DFT results

| crystal | space group | theory | Frohlich coupling (hole) | Frohlich coupling (electron) |
|---|---|---|---|---|
| trigonal SnLaSbO6 | P312 | r2SCAN | 6.8 | 2.2 |